Computed values

DFT-r2SCAN gives VCrMnIr (space group F-43m) a DOS at E_F of 0.60 per eV per atom. DFT-r2SCAN gives GeV4Se8 (space group I-4m2) a DOS at E_F of 0.39 per eV per atom. DFT-r2SCAN predicts that Zr2GaAl3 (space group R-3m) has a DOS at E_F of 0.20 per eV per atom. DFT-r2SCAN gives Rh4IrCu (space group C2/m) a DOS at E_F of 1.20 per eV per atom. DFT-r2SCAN gives CsCaC2O6 (space group C2/c, No. 15) a DOS at E_F of 0.52 per eV per atom. DFT-r2SCAN gives Au5GeBi (space group P4/mmm, No. 123) a DOS at E_F of 0.43 per eV per atom. DFT-r2SCAN predicts that Zn2TiY (space group P4/mmm, No. 123) has a DOS at E_F of 0.44 per eV per atom. DFT-r2SCAN gives Ga2AuBa (space group R-3m, No. 166) a DOS at E_F of 0.68 per eV per atom. DFT-r2SCAN predicts that Tl3Ra (space group P63/mmc, No. 194) has a DOS at E_F of 0.55 per eV per atom. DFT-r2SCAN predicts that PtIr2Ti3 (space group Cmmm, No. 65) has a DOS at E_F of 0.79 per eV per atom. DFT-r2SCAN gives Mg3Au12In (space group P4/mmm) a DOS at E_F of 0.29 per eV per atom. DFT-r2SCAN predicts that Cu2AsSe4 (space group P-42m, No. 111) has a DOS at E_F of 0.76 per eV per atom. DFT-r2SCAN predicts that Am3AlS6 (space group Cmc21, No. 36) has a DOS at E_F of 0.40 per eV per atom. DFT-r2SCAN predicts that IrRuO4 (space group I41md, No. 109) has a DOS at E_F of 0.23 per eV per atom. DFT-r2SCAN predicts that Ni5Sc6 (space group Immm, No. 71) has a DOS at E_F of 0.67 per eV per atom. DFT-r2SCAN gives As3P (space group Cmcm) a DOS at E_F of 0.069 per eV per atom. DFT-r2SCAN predicts that GaZn3Rh3 (space group Cmmm, No. 65) has a DOS at E_F of 0.27 per eV per atom. DFT-r2SCAN predicts that Ga2AuBaGe (space group I-4m2, No. 119) has a DOS at E_F of 0.34 per eV per atom. DFT-r2SCAN predicts that Cu3CoTi8 (space group P4/mmm, No. 123) has a DOS at E_F of 0.54 per eV per atom. DFT-r2SCAN gives Ti2Ni2PdPtAl2 (space group P-4m2) a DOS at E_F of 0.81 per eV per atom. DFT-r2SCAN gives Ir7Rh5 (space group C2/m, No. 12) a DOS at E_F of 1.06 per eV per atom. r2SCAN+rVV10 gives Y8Bi3Te4Se (space group R-3m) a DOS at E_F of 0.36 per eV per atom. DFT-r2SCAN gives RhNi6Cr2 (space group Fmmm, No. 69) a DOS at E_F of 1.04 per eV per atom. DFT-r2SCAN gives Ag8Zn4In (space group C2/m) a DOS at E_F of 0.24 per eV per atom. DFT-r2SCAN predicts that Nd2CeLa3N6 (space group C2/m, No. 12) has a DOS at E_F of 0.24 per eV per atom. DFT-r2SCAN predicts that A15 Mo3Ge (space group Pm-3n) has a DOS at E_F of 0.46 per eV per atom. DFT-r2SCAN gives SnPd6Ni (space group P4/mmm, No. 123) a DOS at E_F of 0.90 per eV per atom. DFT-r2SCAN gives Pt4CuZn (space group P4/mmm) a DOS at E_F of 0.62 per eV per atom. DFT-r2SCAN gives ZnAg3Sc6 (space group P21/m, No. 11) a DOS at E_F of 0.79 per eV per atom. DFT-r2SCAN predicts that CrMo3B4 (space group Amm2, No. 38) has a DOS at E_F of 0.47 per eV per atom. DFT-r2SCAN gives IrCoCr2 (space group I4/mmm, No. 139) a DOS at E_F of 1.00 per eV per atom. r2SCAN+rVV10 gives AuAsTe (space group P-1, No. 2) a DOS at E_F of 0.33 per eV per atom.